Computed values

D019 WIr3 (space group P63/mmc); r²SCAN; vF,rms 0.52 ×10⁶ m/s; logarithmic average phonon frequency ω_log 18 meV; Allen–Dynes root-mean-square phonon frequency ω2 19 meV; product λ⟨ω²⟩ of electron-phonon coupling strength and mean-square phonon energy 150 meV²; phonon energy at which the cumulative electron-phonon coupling λ(ω) reaches half its total 19 meV; high-energy cut-off of the phonon spectrum 26 meV
vanadium ruthenium silicide V5RuSi2 (space group P-4m2); r²SCAN; vF,rms 0.30 ×10⁶ m/s; logarithmic average phonon frequency ω_log 30 meV; Allen–Dynes root-mean-square phonon frequency ω2 32 meV; product λ⟨ω²⟩ of electron-phonon coupling strength and mean-square phonon energy 430 meV²; phonon energy at which the cumulative electron-phonon coupling λ(ω) reaches half its total 32 meV; high-energy cut-off of the phonon spectrum 51 meV
C40 TaSi2 (space group P6222); PBEsol + spin-orbit coupling; vF,rms 0.43 ×10⁶ m/s; logarithmic average phonon frequency ω_log 24 meV; Allen–Dynes root-mean-square phonon frequency ω2 29 meV; product λ⟨ω²⟩ of electron-phonon coupling strength and mean-square phonon energy 350 meV²; phonon energy at which the cumulative electron-phonon coupling λ(ω) reaches half its total 20 meV; high-energy cut-off of the phonon spectrum 52 meV